compound; space group; case; theory; remark; strain along the (001) plane normal [%]
Ni2AuGa; P4/mmm; biaxially strained by +2.4% in the (001) plane; r²SCAN; -; -3.198
zircon-type hafnium orthosilicate; -; biaxially strained by +1% in the (001) plane; r²SCAN; -; -0.598
ZrAgGa2; P4/mmm; biaxially strained by +3% in the (001) plane; r²SCAN; -; -2.805
ordered Zn0.5Hg0.5O; C2/c; biaxially strained by -4.5% in the (001) plane; r²SCAN; doubtful: the result may have an error that comes from the set-up or the analysis; 6.744